crystal, space group, theory, remark, result
Nb2MoCN2, P-6m2, MACE-MPA-0 (machine-learned potential), -, conventional cell volume 65.19 Å³; number of atoms in the cell 6; volume per atom 10.86 Å³
CuGeO2, P4/nmm, rev-vdW-DF2, -, conventional cell volume 107.3 Å³; number of atoms in the cell 8; volume per atom 13.41 Å³
Rb4O8ICl3, Imm2, PET-OMAD-S (machine-learned potential), -, conventional cell volume 650.3 Å³; number of formula units Z 2
Nb4SeS7, P-3m1, r2SCAN+rVV10, -, conventional cell volume 478.1 Å³; number of atoms in the cell 24; volume per atom 19.92 Å³
GePbSi3C4Sn, P1, HSE06 hybrid DFT, -, conventional cell volume 144.0 Å³; number of atoms in the cell 10
ZrSSe, P2/m, PBE+D3(BJ), -, conventional cell volume (Z = 2) 138.8 Å³; volume per atom 23.14 Å³
Pt4CoCr3, P4/mmm, GGA-PBE, -, conventional cell volume (Z = 1) 112.2 Å³
In3AlS4, Pm, PET-MAD-S 1.6 (machine-learned potential), doubtful: it relaxed to a cell whose proportions differ from the given one's by over 8%, conventional cell volume 195.4 Å³; number of atoms in the cell 8; volume per atom 24.42 Å³
Al2GaPAs2, Imm2, TM, -, conventional cell volume 260.7 Å³; number of formula units Z 2
diaspore (aluminum oxide hydroxide), Pnma, PBE0, -, conventional cell volume 117.6 Å³; number of atoms in the cell 16
Cr4Fe3RuN2, I4/mmm, GGA-PBEsol, doubtful, conventional cell volume 207.3 Å³; number of atoms in the cell 20
Ag2CaSiS4, I-42m, r2SCAN meta-GGA, -, conventional cell volume 367.3 Å³; number of atoms in the cell 16; volume per atom 22.96 Å³